Simulation summary

## Mg3HfTi2N6 [C2/m]
HSE06 results
volume of the unit cell: 244.9 Å³
number of formula units Z: 2

## CdGa4Sb4Se [R3m]
MS0 results
cell volume V (hexagonal axes): 865.8 Å³
number of atoms in the cell: 30
volume per atom: 28.86 Å³